DFT results

Q: What does SevenNet-0 (machine-learned potential) give for hexagonal Ni<sub>3</sub>Ag<sub>2</sub>Bi [#187]?
A: The unit cell volume (6 atoms) is 103.7 Å³.

Task: estimate the r²SCAN result for monoclinic RbNbMoO<sub>6</sub> [#3].
Answer: unit cell volume (Z = 5) 629.1 Å³ and volume per atom 13.98 Å³